Simulation summary

## NaIn2PuBr6 [R3, rhombohedral]
r2SCAN+U results
onset of opposite-spin states below the top of the valence band: 0.21 eV
E_CBM(opposite spin) − E_CBM: 1.68 eV

## Ag6CuF8 [C2/m, monoclinic]
r2SCAN+U results
onset of opposite-spin states below the top of the valence band: 0.00 eV
E_CBM(opposite spin) − E_CBM: 0.02 eV

## Fr2AmBr4 [I4/mmm, tetragonal]
r2SCAN+rVV10 results
onset of opposite-spin states below the top of the valence band: 3.80 eV
E_CBM(opposite spin) − E_CBM: 0.11 eV

## CsLiPuCl5 [C2/c, monoclinic]
r2SCAN+U results
onset of opposite-spin states below the top of the valence band: 1.81 eV
E_CBM(opposite spin) − E_CBM: 1.67 eV

## BaRhF6 [R-3, rhombohedral]
DFT-r2SCAN results
onset of opposite-spin states below the top of the valence band: 0.34 eV
E_CBM(opposite spin) − E_CBM: 2.37 eV

## Tl3MnV2F9 [P-3m1, trigonal]
r2SCAN+U results
onset of opposite-spin states below the top of the valence band: 0.00 eV
E_CBM(opposite spin) − E_CBM: 0.04 eV

## Co3Mn5O16 [Cm, monoclinic]
r2SCAN+U results
onset of opposite-spin states below the top of the valence band: 0.17 eV
E_CBM(opposite spin) − E_CBM: 0.05 eV

## C15H14BrCuN3O2 [P-1]
r2SCAN+rVV10 results
onset of opposite-spin states below the top of the valence band: 0.08 eV
E_CBM(opposite spin) − E_CBM: 1.27 eV

## Li2EuYF8 [I-4]
DFT-r2SCAN results
onset of opposite-spin states below the top of the valence band: 1.43 eV
E_CBM(opposite spin) − E_CBM: 3.75 eV

## K3NiO2 [P42/mnm, tetragonal]
DFT-r2SCAN results
onset of opposite-spin states below the top of the valence band: 0.50 eV
E_CBM(opposite spin) − E_CBM: 0.55 eV

## NiV2(NH3)2O6 [Pnma]
r2SCAN+U results
onset of opposite-spin states below the top of the valence band: 0.66 eV
E_CBM(opposite spin) − E_CBM: 0.06 eV

## C20H40CoN4O12 [P-1, triclinic]
r2SCAN+rVV10 results
onset of opposite-spin states below the top of the valence band: 0.67 eV
E_CBM(opposite spin) − E_CBM: 0.06 eV

## Cs3Ce3ThSe8 [R-3m]
r2SCAN+rVV10 results
onset of opposite-spin states below the top of the valence band: 0.02 eV
E_CBM(opposite spin) − E_CBM: 0.03 eV

## NaVI4 [P-1, triclinic]
r2SCAN+U+rVV10 results
onset of opposite-spin states below the top of the valence band: 0.08 eV
E_CBM(opposite spin) − E_CBM: 1.46 eV

## BaMgF6 [C2/m, monoclinic]
DFT-r2SCAN results
onset of opposite-spin states below the top of the valence band: 0.03 eV
E_CBM(opposite spin) − E_CBM: 7.05 eV

## Ra2NiNpO6 [Fm-3m, cubic]
r2SCAN+U results
onset of opposite-spin states below the top of the valence band: 0.36 eV
E_CBM(opposite spin) − E_CBM: 0.48 eV